First-principles data

TiTaCoNi in F-43m
functional: r2SCAN
net moment: 0.18 μB/formula unit

VMoSe₃Te in P3m1
functional: rVV10
net moment: 0.90 μB/formula unit

EuAuBi in P6₃/mmc
functional: r2SCAN
remark: another spin order may be lower
net moment: 6.99 μB/formula unit

MnO(OH)·H₂O in P2₁
functional: r²SCAN+rVV10
net moment: 0.00 μB/formula unit